With r2SCAN, we obtain for the (1 0 1) surface plane of CoIr intermetallic [I4_1/amd] (top layer Co, then Ir) a work function φ of 4.50 eV.
With r2SCAN, we obtain for the (1 1 1) surface plane of tantalum tungsten silicide TaWSi4 [P4/mmm] a work function φ of 4.10 eV.
Calculations on the (110) surface of MnCr2O5 [Cmcm] with r2SCAN+rVV10 yield a work function φ of 5.28 eV.
Calculations on the (0001) surface of BaPt5 [P6/mmm] (ending in half a plane of BaPt2 over 3 Pt) with r2SCAN yield a work function φ of 3.63 eV.